First-principles data

FeSi-type MnSi / DFT (LDA) / cell volume V (8 atoms) 86.88 Å³ / volume per atom 10.86 Å³